{"compound": "Sm₂Fe₁₅Ga₂C₃", "space_group": "R3̄m", "method": "DFT (PBE)", "volume of the conventional unit cell (hexagonal axes) [Å³]": 829.0, "number of atoms in the cell": 66, "volume per atom [Å³]": 12.56}
{"compound": "Hg₈S₃Se₅", "space_group": "R3m", "method": "PET-OMat-S+D3(BJ) (machine-learned potential)", "volume of the conventional unit cell (hexagonal axes, 48 atoms) [Å³]": 1351}
{"compound": "LaNiZnSi", "space_group": "Cmmm", "method": "SevenNet-0 (machine-learned potential)", "volume of the conventional unit cell (Z = 4) [Å³]": 306.8}
{"compound": "ThP₂", "space_group": "P2₁/m", "method": "DFT (r2SCAN)", "volume of the conventional unit cell (6 atoms) [Å³]": 134.0, "volume per atom [Å³]": 22.34}
{"compound": "NbB₄", "space_group": "Immm", "method": "MS-PBEl", "volume of the conventional unit cell [Å³]": 90.88, "number of atoms in the cell": 10}
{"compound": "InSb", "space_group": "P4₂/mnm", "method": "DFT (PBEsol)", "volume of the conventional unit cell [Å³]": 293.6, "number of formula units Z": 4, "volume per atom [Å³]": 36.69}
{"compound": "trigonal Se", "space_group": "P3₁21", "method": "DFT (PBE)", "volume of the conventional unit cell [Å³]": 89.49, "number of atoms in the cell": 3}
{"compound": "GaAl3O6", "space_group": "R3", "method": "DFT (PBE)", "volume of the conventional unit cell (hexagonal axes) [Å³]": 272.1, "number of atoms in the cell": 30}
{"compound": "ZrN", "space_group": "P6̄2m", "method": "hybrid DFT (HSE06)", "volume of the conventional unit cell (Z = 3) [Å³]": 78.00, "volume per atom [Å³]": 13.00}
{"compound": "ZnLa2TiO6", "space_group": "R-3", "method": "PET-OMat-S (machine-learned potential)", "volume of the conventional unit cell (hexagonal axes) [Å³]": 378.2, "number of formula units Z": 3, "volume per atom [Å³]": 12.61}
{"compound": "Y₂CuSi", "space_group": "Amm2", "method": "DFT (LDA)", "volume of the conventional unit cell (Z = 2) [Å³]": 166.1}
{"compound": "Cd₄Hg₂Se₄TeS", "space_group": "Cm", "method": "DFT (r2SCAN)", "volume of the conventional unit cell (24 atoms) [Å³]": 706.8}
{"compound": "Pb₃ZrTi₂O₉", "space_group": "P4mm", "method": "r2SCAN+rVV10", "remark": "doubtful: it relaxed to a cell whose proportions differ from the given one's by over 8%", "volume of the conventional unit cell [Å³]": 197.6, "number of formula units Z": 1}
{"compound": "Sr₂Ag", "space_group": "I4/mcm", "method": "DFT (r2SCAN)", "volume of the conventional unit cell [Å³]": 458.7, "number of atoms in the cell": 12}
{"compound": "TiW₂Al₂", "space_group": "P4/mbm", "method": "MS-B86bl", "volume of the conventional unit cell [Å³]": 154.5, "number of formula units Z": 2}
{"compound": "B₂PAs", "space_group": "P4̄m2", "method": "DFT (r2SCAN)", "volume of the conventional unit cell (Z = 1) [Å³]": 50.53}
{"compound": "In₆N₅As", "space_group": "P31m", "method": "r2SCAN+D3(BJ)", "volume of the conventional unit cell (12 atoms) [Å³]": 204.9}
{"compound": "alpha-cristobalite SiO₂", "space_group": "P4₁2₁2", "method": "DFT (PBEsol)", "volume of the conventional unit cell (Z = 4) [Å³]": 179.2}
{"compound": "HfZrRh", "space_group": "I4mm", "method": "DFT (r2SCAN)", "volume of the conventional unit cell (Z = 2) [Å³]": 113.5}
{"compound": "Sr8Zr7WO24", "space_group": "P-1", "method": "r2SCAN0", "volume of the conventional unit cell [Å³]": 542.4, "number of atoms in the cell": 40}
{"compound": "In₂Al₅As₄Bi₃", "space_group": "R3m", "method": "DFT (r2SCAN)", "volume of the conventional unit cell (hexagonal axes, Z = 3) [Å³]": 1186}
{"compound": "Tl2VCS", "space_group": "P-6m2", "method": "BLYP", "volume of the conventional unit cell (5 atoms) [Å³]": 112.4, "volume per atom [Å³]": 22.48}
{"compound": "Nb2AlC MAX phase", "space_group": "P63/mmc", "method": "DFT (PBEsol)", "volume of the conventional unit cell [Å³]": 114.6, "number of formula units Z": 2}
{"compound": "AgScSeTe", "space_group": "R3m", "method": "DFT (LDA)", "volume of the conventional unit cell (hexagonal axes) [Å³]": 283.7, "number of formula units Z": 3}